- BiAs2InSe2Te4 (Pm), +3% biaxial strain in the (001) plane: r²SCAN+rVV10 d_max from Bi to its first coordination shell 3.285 Å, relative change in the (001) interplanar spacing -3.449 %